DFT results

Task: estimate the RPA on RPBE's orbitals, for r2SCAN's lowest face result for tetragonal WNi₃ in I4/mmm, No. 139.
Answer: E_surf (RPA) 2.77 J/m^2

Q: What does RPA on RPBE's orbitals, for r2SCAN's lowest face give for tetragonal Lu₂RhAl₄Si₂ in I4/mmm, No. 139?
A: The E_surf (RPA) is 1.32 J/m^2.